amorphous Ge47S30Te23 by r²SCAN+rVV10 (remark: a learned potential made the glass) → site-averaged Ge Born charge 2.18 e, site-averaged S Born charge -2.22 e, site-averaged Te Born charge -1.56 e
Pd3Ge (I4/mcm), at 9 GPa by PBEsol+DMFT → largest paramagnetic-state d-shell local moment at long times 0.000 μB, max. instantaneous d moment 0.720 μB, mass enhancement m*/m 1.034
Fe3Ge2 (P-6m2), (20-21) surface plane by DFT-r2SCAN → surface formation energy 1.37 J m-2
FeCuLa2O6 (P2_1/c) by r²SCAN+U → N_V (300 K) 2.9e+19 per cm³, energy offset ΔE to the next same-spin valence band 0.00 eV, energy distance to the opposite-spin VBM 0.29 eV
InZnScLu (I4/mmm), +1.5% biaxial strain in the (110) plane by DFT-HSE06 → DOS near E_F (about ±0.2 eV) 0.523 states/eV per atom, E_strain 2.588 meV per atom, average in-plane stress (tensile positive) 1.216 GPa
SnOsVLi (F-43m) by DFT-HSE06 → theoretical VBM–CBM gap 0.82 eV
Cu2O (Fd-3m) by r²SCAN+rVV10 → ΔE_f -0.21 eV per atom; vs experiment: Cu2O (Pn-3m): formation enthalpy -173.1 kJ/mol (298.15 K)
TiMoB2 (Amm2) by DFT-r2SCAN → D_calc 6.70 g/cm^3, decomposition energy (negative if stable) -16 meV per atom, cohesive energy per atom 6.54 eV per atom, DOS at E_F 0.17 per eV per atom